| Formula | Symmetry | Method | Energy above hull [meV/atom] | Density [g/cm³] |
|---|---|---|---|---|
| Na₂CuV₂O₄F₆·2H₂O | P2₁/c | r2SCAN+U | 0.0 | 3.24 |